## K4Cu4SeS3 (Imm2), +1.2% biaxial strain in the (010) plane
DFT (PBEsol) results
remark: without LO-TO splitting
highest zone-center phonon: 305 cm⁻¹

## cubic Cr7Ge (Pm-3, No. 200)
DFT (PBEsol) results
remark: without LO-TO splitting
highest zone-center phonon: 325 cm⁻¹